DFT results

monoclinic K3 Pm2 Sm1 Te6 (C2/m) by r2SCAN+rVV10 -> electron effective mass 0.48 mₑ